DFT results

Formula & Space group & System & Method & Surface relaxation Δz of the outer F atoms (relative to the slab center, outward positive) [Å] \\
\hline
CsBC3BrF9 & P213 & (210) surface, ending in F (out of CsBF2) over F (out of CF4), CF (out of C2F), F (out of 4 F), F, C, F (out of BF), B (out of BF), CsBr2F2, F, CF, 3 F (out of 4 F), C (out of C2F), CF3 (out of CF4), CsBF2, C2F2, CsBF (out of CsBF2) and CF4 & r²SCAN & 0.05 \\